DFT results

| crystal | space group | theory | spin Hall conductivity (r2SCAN) [ħ/e S/cm] | collinear spin Hall conductivity from r2SCAN with spins parallel to the spin current [ħ/e S/cm] |
|---|---|---|---|---|
| tetragonal Zr₃Ge₂ | #127 | r2SCAN, intrinsic part, bands filled at 300 K | -210 | 29 |